Simulation summary

Calculations on non-crystalline Al2O3–SiO2–Ta2O5–TiO2 (39.1 mol% Al2O3, 39.1 mol% SiO2, 11.3 mol% Ta2O5, 10.5 mol% TiO2) with r2SCAN (remark: a learned potential made the glass) yield a formation energy of -3.024 eV/atom.
With r2SCAN+rVV10, we obtain for sodium praseodymium neodymium telluride (Na3PrNd2Te6) (C2/m) an electron effective mass of 0.44 electron masses.
Calculations on InYTeSe (R3m) with r2SCAN+rVV10 yield a hole mass (in the ab plane) of 0.35 m_e and a hole mass (along c) of 0.15 m_e.
Calculations on ordered WSe0.5S1.5 (Pm) with r2SCAN+rVV10 and r2SCAN yield a hole Frohlich coupling of 0.008, a hole polaron binding of 0.27 meV, a hole polaron mass of 0.71 m_e and a mean longitudinal polar phonon of 33 meV.